1. Na₄DyEr₃Se₈ (R3̄m, No. 166): r2SCAN+rVV10 me* (∥ ab) 0.45 m_e, electron effective mass along the c axis 0.69 m_e
2. KCeAgSe₃ (P2₁/m, No. 11): r2SCAN+rVV10 electron mass parallel to the b-axis 34 m_e
3. K₃PuV₂O₈ (P3̄m1, No. 164): r²SCAN me* (∥ ab) 1.3 m_e, electron effective mass along the c axis 5.4 m_e
4. SiB3 (Imma): r²SCAN electron mass parallel to the b-axis 0.34 m_e, electron effective mass along the c axis 0.88 m_e, electron effective mass along [100] 1.2 m_e